Calculated properties

orthorhombic ReO2Cl3 (space group Pnnm, #58) was studied in r²SCAN+rVV10, where its average Re vibrational frequency ω_av equals 163 cm^-1, its average O vibrational frequency ω_av equals 482 cm^-1 and its average Cl vibrational frequency ω_av equals 200 cm^-1.
monoclinic K2PbSeS (space group P21/m, #11) was studied in r²SCAN+rVV10, where its size of the S NMR quadrupolar coupling C_Q equals 17.4 MHz and its max. NQR freq. (S) equals 8.73 MHz.
Within r2SCAN meta-GGA, rhombohedral YHf3N3 (space group R-3m, #166) is found to have a crystallographic density D_x of 11.28 g/cm^3, a decomposition energy ΔE_d (compound minus competing phases) of 9 meV/atom, an atomisation energy per atom of 7.07 eV/atom and a total DOS at the Fermi energy of 0.38 per eV per atom.
The W_Te defect in monoclinic BaW2TeO9 (space group P21, #4) was studied in r²SCAN with HSE06 band edges, where its unpaired electron count at charge +2 equals 0.00, its unpaired electron count at charge +1 equals 1, its unpaired electron count at charge 0 equals 2 and its unpaired electron count at charge -1 equals 1.
Within r²SCAN+U+rVV10, monoclinic CsRbCoI4 (space group P21/m, #11) is found to have a principal EFG component V_zz at the Cs site of 2.27 ×10²¹ V/m², an electric field gradient asymmetry η at the cesium nucleus of 0.42, a size of the Cs NMR quadrupolar coupling C_Q of 0.188 MHz, a max. NQR freq. (Cs) of 0.040 MHz, a principal EFG component V_zz at the Rb site of -2.02 ×10²¹ V/m² and an electric field gradient asymmetry η at the rubidium nucleus of 0.97.
cubic Laves phase TiCo2 (+1% equibiaxial strain in (110)) was studied in PET-MAD-S 1.6 (machine-learned potential), where its lowest q = 0 optical phonon frequency ν_opt (minus sign if imaginary) equals 29.94 cm^-1.
tetragonal Ti3Zn2 (space group I4/mmm, #139) was studied in r2SCAN meta-GGA, where its rigidity modulus equals 36.4 GPa, its Young's modulus E equals 98.5 GPa, its negative ratio of transverse to axial strain equals 0.35, its crystallographic density D_x equals 5.78 g/cm^3, its bulk modulus equals 105 GPa and its universal elastic anisotropy index equals 32.
orthorhombic Na2UMo2O10 (space group P212121, #19) was studied in r2SCAN meta-GGA, where its electron density-of-states effective mass equals 32 m₀, its conduction band effective density of states N_c at 300 K equals 4.4e+21 cm⁻³, its spacing of the two lowest CBs equals 0.00 eV, its valence-band hole effective mass equals 4.5 m₀, its effective hole mass for density of states calculations equals 7.1 m₀ and its valence band effective density of states N_v at 300 K equals 4.7e+20 cm⁻³.
trigonal Ni13Ga3Ge6 (space group P3121, #152) was studied in r2SCAN meta-GGA, where its density of states at the Fermi level equals 0.42 per eV per atom.
Within r²SCAN+rVV10, monoclinic Na2H2P2O6·6H2O (space group C2/c, #15) is found to have a 1D u_rms(Na) at 298 K of 0.132 Å, a 1D u_rms(H) at 298 K of 0.181 Å, a 1D u_rms(P) at 298 K of 0.101 Å and a 1D u_rms(O) at 298 K of 0.137 Å.
hexagonal Ti3Rh2Ga3 (space group P-62m, #189) was studied in r2SCAN meta-GGA, where its rigidity modulus equals 66.1 GPa, its Young's modulus E equals 173 GPa, its negative ratio of transverse to axial strain equals 0.31, its crystallographic density D_x equals 7.47 g/cm^3, its bulk modulus equals 150 GPa and its universal elastic anisotropy index equals 0.21.
tetragonal Ca5Bi3F (space group I4/mcm, #140) was studied in r²SCAN+rVV10, where its E_form equals -1.6 eV/atom.
Within r²SCAN+U, a neutral Fe vacancy in MnFeV4O12 (space group C2) (Fe-rich) is found to have a change in net magnetisation of -2 μ_B.
Ca3MnGa3Ge2 (space group P-62m) was studied in r2SCAN meta-GGA, where its largest on-site spin moment (sphere-integrated) equals 3.86 μ_B.
The random-alloy phase of Ti3Si0.25As0.75 (space group P42/n, #86) was studied in r2SCAN meta-GGA, where its heat of mixing equals -3.1 meV/atom, its regular-solution coefficient of the mixing energy equals -0.066 eV per shared site, its net magnetic spin moment μ_spin equals 0.00 Bohr magnetons per atom, its crystallographic density D_x equals 5.24 g/cm^3 and its unit-cell volume increase over the Vegard value equals -0.1 %.
Within r2SCAN meta-GGA, the (211) surface of Ni2B (space group I4/mcm) (ending in B over Ni) is found to have a specific surface energy of 2.4 J/m².